First-principles data

r2SCAN gives BaAlBO3F2 (space group P63/m, no. 176) a heat capacity per unit mass at constant volume and 298 K of 0.528 J g⁻¹ K⁻¹.
r2SCAN predicts that ZnGeP2O8 (space group C2/m, no. 12) has a heat capacity per unit mass at constant volume and 298 K of 0.581 J g⁻¹ K⁻¹.
r²SCAN+rVV10 predicts that α-MgCl2 (space group R-3m, no. 166) has a heat capacity per unit mass at constant volume and 298 K of 0.718 J g⁻¹ K⁻¹.
r²SCAN+U predicts that UPO4Cl (space group Cmcm, no. 63) has a heat capacity per unit mass at constant volume and 298 K of 0.342 J g⁻¹ K⁻¹.
r2SCAN predicts that Mg3ZnO4 (space group P4/mmm) has a heat capacity per unit mass at constant volume and 298 K of 0.755 J g⁻¹ K⁻¹.
r²SCAN+rVV10 gives LaKS2 (space group R-3m, no. 166) a heat capacity per unit mass at constant volume and 298 K of 0.390 J g⁻¹ K⁻¹.
r2SCAN predicts that CuSrSeF (space group P4/nmm, no. 129) has a heat capacity per unit mass at constant volume and 298 K of 0.379 J g⁻¹ K⁻¹.
r²SCAN+rVV10 predicts that NbOBr3 (space group P-421m, no. 113) has a heat capacity per unit mass at constant volume and 298 K of 0.323 J g⁻¹ K⁻¹.